Computed values

Crystal  Space group  Method  Unit cell volume (Z = 1) [Å³]
CuV$_2$O$_6$ (copper(II) metavanadate)  Pm, No. 6  r2SCAN+U  101.0